Calculated properties

B2 Bi1 Li1 O5 in C2/c by DFT-r2SCAN => electron effective mass for density of states calculations 1.8 m0, effective density of states at the conduction band edge at 300 K 6.1e+19 per cm³, E_CB2 − E_CB1 1.12 eV, effective mass (holes) 3.4 m0, density of states effective mass of holes 5.4 m0, effective density of states at the valence band edge at 300 K 3.1e+20 per cm³
As1 Mn3 N1 in I4/mcm by DFT-r2SCAN => plasma frequency 1.23 eV, √⟨v_F²⟩ 3.02 ×10⁵ m/s, ρ_0 × λ 102 ×10⁻¹⁶ Ω m², smallest intraband plasma frequency 1.19 eV, largest principal value of ω_p 1.30 eV, ρλ along the most favorable axis 93.0 ×10⁻¹⁶ Ω m²
VCl2·2H2O in C2/m by r2SCAN+U+rVV10 => net magnetic moment μ 0.00 μB/atom
half-Heusler TiCoSb in F-43m, (110) surface, ending in TiCoSb over TiCoSb, from the bulk band edges by DFT-HSE06 => surface IP 4.69 eV
Al1 Co8 Ga3 Mn4 in R-3m by DFT-r2SCAN => average Bader charge of Mn 0.50 e, average Bader charge of Co -0.55 e, average Bader charge of Ga 0.18 e, average Bader charge of Al 1.89 e
Ca5 Ga6 O14 in Cmc21, evaluated at temperature T = 600 K by DFT-r2SCAN => percentage ratio of third-order to harmonic forces under classical thermal sampling 24, percent of heat-carrying phonon scattering due to four-phonon processes 20, 100 × κ_C/(κ_P + κ_C) 58
Au4 Cu3 Ga1 in Pmma by DFT-r2SCAN => DOS at the Fermi level 0.28 per eV per atom
Au5 Rh1 in Amm2 by DFT-r2SCAN => PDOS(E_F) of rhodium 4d orbitals per eV per atom of Rh 1.46, PDOS(E_F) of gold 5d orbitals per eV per atom of Au 0.10
Au1 Ca1 O2 in Cmmm, keeping the SrAuO2 lattice by DFT-PBEsol => elastic Debye temperature θ_D 283.1 K
Mn3 Se4 in Fd-3m by DFT-r2SCAN => net magnetic moment μ 0.44 μB/atom
As1 O2 in Pnma by r2SCAN+rVV10 => elastic modulus c44 16.8 GPa, elastic modulus c55 29.2 GPa, elastic modulus c66 14.1 GPa
B1 Li2 Pt3 in P4332 by PBE+D3 => ΔE_f -0.58 eV atom⁻¹